Q: What does r2SCAN meta-GGA give for Na₂AuP in Cmcm?
A: The cell volume V (Z = 4) is 345.0 Å³.

Q: What does PET-MAD-S 1.6 (machine-learned potential) give for Zr₂Ta₃Al in Cmmm?
A: The volume of the conventional unit cell is 229.4 Å³, the number of formula units Z is 2 and the volume per atom is 19.11 Å³.

Task: estimate the HISS result for In₃As₂Sb in Immm.
Answer: cell volume 291.0 Å³ and number of formula units Z 2

Task: estimate the r2SCAN meta-GGA result for rock-salt TiC in Fm-3m.
Answer: cell volume V (8 atoms) 81.36 Å³ and volume per atom 10.17 Å³

Q: What does r²SCAN+U give for Li₄Fe₃AlO₈ in P4̄m2?
A: The unit cell volume (Z = 1) is 139.8 Å³.

Task: estimate the r2SCAN meta-GGA result for ordered Ge₀.₂₅Si₀.₇₅ in P4̄m2.
Answer: cell volume (8 atoms) 165.6 Å³

Q: What does r2SCAN meta-GGA give for TaWMoRu in F-43m?
A: The volume of the unit cell is 250.4 Å³ and the number of atoms in the cell is 16.

Task: estimate the r²SCAN+rVV10 result for ordered HgIn₀.₅Ga₀.₅ in I4̄2d.
Answer: volume of the conventional unit cell (16 atoms) 375.7 Å³

Task: estimate the r2SCAN meta-GGA result for orthorhombic molybdenum hemicarbide.
Answer: unit cell volume 148.9 Å³ and number of atoms in the cell 12

Task: estimate the r²SCAN+rVV10 result for GaHfF₇ in Cmme.
Answer: cell volume 418.0 Å³ and number of atoms in the cell 36

Task: estimate the MACE-MPA-0 (machine-learned potential) result for TaMo₅N₆ in C2/m.
Answer: unit cell volume (24 atoms) 243.8 Å³ and volume per atom 10.16 Å³

Q: What does r2SCAN meta-GGA give for PtAuGa4 in P4/mmm?
A: The unit cell volume (6 atoms) is 108.4 Å³.